With HSE06+D3(BJ), we obtain for ordered In₀.₅Ga₀.₅Se₀.₇₅Te₀.₂₅ (#8) a theoretical energy band gap of 1.17 eV.
Calculations on a film of cubic RuGe(100) on cubic ScN(100) with r2SCAN+rVV10 with HSE06 band edges yield a valence band step from the substrate to the film of 0.63 eV and a conduction band step from the substrate to the film of 0.25 eV.
With r2SCAN, we obtain for ordered LaRuGe₀.₅Si₀.₅ (#99) (P = 6 GPa) a softest optical mode frequency at q = 0 (negative if unstable) of 101.1 cm-1.
Calculations on La₃Zn₃Al₈ (#71) with r2SCAN yield a formation energy from the elements of -0.40 eV per atom.